Computed values

Q: What does r2SCAN give for Cu2TiAl [Fm-3m]?
A: The bulk resistivity at room temperature is 15 micro-ohm cm.

Task: estimate the r2SCAN result for N3SiTi4 [R-3m].
Answer: bulk resistivity at room temperature 40 micro-ohm cm

Task: estimate the PBEsol+SOC result for Ge2W [I4/mmm].
Answer: bulk resistivity at room temperature 35 micro-ohm cm

Task: estimate the PBEsol result for CaGeZn [P63/mmc] (remark: doubtful).
Answer: bulk resistivity at room temperature 67 micro-ohm cm

Q: What does r2SCAN give for Ag4Sn [C2/m]?
A: The bulk resistivity at room temperature is 9 micro-ohm cm.
In experiments on Ag4Sn (Mg type (hP2), P63/mmc), the resistivity is 58.1 μΩ cm.

Task: estimate the r2SCAN result for Ag2Al5 [R-3m].
Answer: bulk resistivity at room temperature 7 micro-ohm cm

Task: estimate the r2SCAN result for GaMoTi2 [P4/mmm].
Answer: bulk resistivity at room temperature 25 micro-ohm cm

Task: estimate the r2SCAN result for La4Pd3Ag [Pmm2].
Answer: bulk resistivity at room temperature 36 micro-ohm cm

Q: What does PBEsol give for CHf2 [P42/mnm]?
A: The bulk resistivity at room temperature is 26 micro-ohm cm.

Task: estimate the PBEsol result for LiPPd [F-43m] (at the lattice parameters of CuPdP).
Answer: bulk resistivity at room temperature 15 micro-ohm cm

Task: estimate the r2SCAN result for CuZn2Zr3 [P4mm].
Answer: bulk resistivity at room temperature 59 micro-ohm cm

Task: estimate the r2SCAN result for RhZr3 [Cmcm].
Answer: bulk resistivity at room temperature 84 micro-ohm cm
When RhZr3 (amorphous) is measured, the resistivity is 220 μΩ cm.

Task: estimate the r2SCAN result for BaN2 [C2/c].
Answer: bulk resistivity at room temperature 15 micro-ohm cm

Task: estimate the PBEsol result for GaLu3Zn2 [P4/mmm].
Answer: bulk resistivity at room temperature 34 micro-ohm cm

Q: What does PBEsol+SOC give for MoW3 [Immm]?
A: The bulk resistivity at room temperature is 6 micro-ohm cm.

Task: estimate the PBEsol result for C2YZr [P4/mmm] (remark: doubtful).
Answer: bulk resistivity at room temperature 12 micro-ohm cm

Task: estimate the r2SCAN result for BaGaInMg2 [I4mm].
Answer: bulk resistivity at room temperature 18 micro-ohm cm